First-principles data

Formula & Symmetry & Case & Theory & Substitution energy [eV] \\
\hline
Ba$_2$Ag$_2$Se$_3$ & P$\bar{1}$ & nickel replacing silver (site 2 of 2), 1 in 8 & r²SCAN & 0.94 \\